GdCsTe₄ (P4/nbm) / DFT (r2SCAN) / unit cell volume 458.6 Å³ / number of atoms in the cell 12